First-principles data

formula & space group & method & remark & result & expt. \\
\hline
FeNi3 & I4/mmm & r2SCAN & metallic, and in good metals electrons carry most of the heat & κ$_e$ at 300 K (Wiedemann–Franz, PBEsol) 350 W/mK; B/G 2.18; v$_l$ 6.17 km/s; transverse elastic wave velocity v$_t$ 3.29 km/s; average acoustic velocity 3.68 km/s; Debye temperature 495 K; glass limit of κ$_{lat}$ 1.4 W/mK & FeNi3 (phase not stated): Debye temperature = 400 K (calorimetric, approximate value, specific heat) \\
CaRu$_2$P$_2$ & I4/mmm, #139 & r2SCAN & metallic, and in good metals electrons carry most of the heat & electronic contribution to the thermal conductivity at 300 K (Wiedemann–Franz law) 38 W/mK; B/G 1.27; v$_l$ 5.84 km/s; transverse elastic wave velocity v$_t$ 3.62 km/s; average acoustic velocity 3.99 km/s; Debye temperature 470 K; glass limit of κ$_{lat}$ 1.1 W/mK & - \\